formula  space group  method  remark  result
Ni5Fe  Cmmm, No. 65  DFT (r2SCAN)  without LO-TO splitting  top zone-centre optical mode 288 1/cm
VPdPtAu  P4mm  DFT (r2SCAN)  -  mean Bader atomic volume of vanadium 9.7 Å^3; mean Bader atomic volume of palladium 16.6 Å^3; mean Bader atomic volume of platinum 17.8 Å^3; mean Bader atomic volume of gold 17.4 Å^3
amorphous Ge19.6Zn15.7Al3.9O60.8  -  r2SCAN+rVV10  a learned potential made the glass  minimum thermal conductivity at room temperature (Cahill-Pohl model) 0.96 W/m-K; Cahill-Pohl minimum thermal conductivity at high temperature 1.1 W/m-K; P-wave velocity VP 5.08 km s⁻¹; shear wave velocity 2.65 km s⁻¹
Cr4HgSe8  F-43m, No. 216  r2SCAN + SOC  -  mL(Hg) with spins along the a direction 0.008 μB; mL(Cr) with spins along the a direction -0.013 μB
Au3La  Fm-3m, No. 225  DFT (r2SCAN)  metallic, and in good metals electrons carry most of the heat  Pugh ratio (K/G) 33.9; longitudinal wave velocity 2.64 km s⁻¹; S-wave velocity VS 0.44 km s⁻¹; mean sound velocity vm 0.51 km s⁻¹; ΘD 54 K; minimum lattice contribution to the thermal conductivity 0.25 W/m-K
dicalcium manganate (Ca2MnO4)  Cmce, No. 64  r2SCAN+U  -  Mn quadrupolar coupling constant CQ (absolute value) 1.97 MHz; max. NQR freq. (Mn) 0.589 MHz
Ag2FeGeSe4  Pmn21  DFT (r2SCAN)  -  Ge quadrupolar coupling constant CQ (absolute value) 4.35 MHz; max. NQR freq. (Ge) 0.687 MHz
Pd2RhSc6  Immm, No. 71  DFT (r2SCAN)  -  bulk resistivity times mean free path along the axis where the product is largest 42.1 ×10⁻¹⁶ Ω m²; spin polarization of the current -28 %